{"compound": "Li4FeZrO6 (lithium iron zirconium oxide)", "space_group": "C2, monoclinic", "method": "r²SCAN+U", "DOS effective mass m_d* of the conduction band [mₑ]": 4.9, "N_C (300 K) [cm^-3]": 2.7e+20, "E(next same-spin CB) − E(lowest CB) [eV]": 1.46, "hole effective mass [mₑ]": 2.5, "density of states effective mass of holes [mₑ]": 3.9, "hole effective density of states (Nv) at room temperature [cm^-3]": 1.9e+20}
{"compound": "In2Al2AsBi3", "space_group": "R3m, rhombohedral", "method": "r²SCAN+SOC", "volume per atom [Å3/atom]": 32.8}
{"compound": "alpha-SnSe", "space_group": "Pnma", "system": "O on Se's site, in the growth that favours it most", "method": "r²SCAN+rVV10 with HSE06 band edges", "formation energy with the Fermi level at midgap [eV]": 0.86}
{"compound": "Li3MgNi3O8 (lithium magnesium nickel oxide)", "space_group": "P1, triclinic", "method": "r²SCAN+U", "EFG V_zz (Mg) [×10²¹ V/m²]": -1.21, "EFG asymmetry (Mg)": 0.88, "absolute value of the nuclear quadrupole coupling constant of magnesium [MHz]": 5.82, "highest ν_NQR(Mg) [MHz]": 1.57}
{"compound": "monoclinic TmNbO4", "system": "at T = 300 K", "method": "r2SCAN", "median MFP of heat-carrying phonons [nm]": 21, "median heat-carrier speed [km s⁻¹]": 2.9, "median τ of heat-carrying phonons [ps]": 6.0}
{"compound": "Ni2Si(001) grown on Ba2ZrS4(001)", "method": "r²SCAN+rVV10", "minimum distance across the interface d_min [Å]": 2.16, "interfacial dipole [eV]": 1.71}
{"compound": "LiGdP4O12", "space_group": "C2/c, monoclinic", "method": "r2SCAN", "bulk modulus B_0 [GPa]": 60}
{"compound": "SrNiZrS3 (strontium nickel zirconium sulfide)", "space_group": "Cmcm, orthorhombic", "method": "r2SCAN", "second-order elastic constant C44 [GPa]": 15.6, "second-order elastic constant C55 [GPa]": 40.3, "second-order elastic constant C66 [GPa]": 54.1}
{"compound": "KPbPuCl6", "space_group": "P42nm", "method": "r²SCAN+U", "mean Bader effective charge Q_B of K [e]": 0.87, "mean Bader effective charge Q_B of Pb [e]": 1.38, "mean Bader effective charge Q_B of Pu [e]": 2.09, "mean Bader effective charge Q_B of Cl [e]": -0.72}
{"compound": "Sr6Au5Sb", "space_group": "Immm", "method": "r2SCAN", "λ at the reflectance dip [nm]": 430, "dip reflectivity R_dip [%]": 27}
{"compound": "cubic GeTe(100) grown on cubic GaN(110)", "method": "r²SCAN+rVV10", "work of separation [J/m2]": 1.13, "minimum distance across the interface d_min [Å]": 1.92, "interfacial dipole [eV]": -0.227}
{"compound": "C26H10F2N4Se2", "space_group": "P-1, triclinic", "method": "r²SCAN+rVV10", "second-order elastic constant C11 [GPa]": 23.1, "second-order elastic constant C12 [GPa]": 6.7, "second-order elastic constant C13 [GPa]": 4.8, "second-order elastic constant C22 [GPa]": 26.0, "second-order elastic constant C23 [GPa]": 12.4, "second-order elastic constant C33 [GPa]": 37.0}
{"compound": "Ca2MgTeO6", "space_group": "P2_1/c, monoclinic", "system": "p-type carriers", "method": "r²SCAN + SOC", "remark": "The holes are so heavy that they may hop rather than move in bands, which the calculation assumes", "maximum power factor divided by relaxation time at room temperature [×10¹⁰ W/(m K² s)]": 14, "maximum power factor divided by relaxation time at 600 K [×10¹⁰ W/(m K² s)]": 16, "maximum power factor divided by relaxation time at 900 K [×10¹⁰ W/(m K² s)]": 16}
{"compound": "Ba2AgTeO6", "space_group": "I4/m", "method": "r2SCAN", "Pugh ratio (K/G)": 2.76, "longitudinal wave speed c_L [km s⁻¹]": 4.84, "S-wave velocity V_S [km s⁻¹]": 2.39, "Debye sound velocity v_D [km s⁻¹]": 2.69, "Debye temp. [K]": 326, "κ_L,min [W/mK]": 0.89}
{"compound": "CaLa2InC", "space_group": "P4/mmm", "method": "r2SCAN", "EFG V_zz (Ca) [×10²¹ V/m²]": -7.62, "EFG asymmetry (Ca)": 0.00, "absolute value of the nuclear quadrupole coupling constant of calcium [MHz]": 7.52, "highest ν_NQR(Ca) [MHz]": 1.61, "EFG V_zz (La) [×10²¹ V/m²]": -30.2, "EFG asymmetry (La)": 0.33}
{"compound": "Ba2AlMoO6 (barium aluminum molybdenum oxide)", "space_group": "I4/mmm, tetragonal", "method": "r²SCAN+U", "bulk modulus B_0 [GPa]": 171}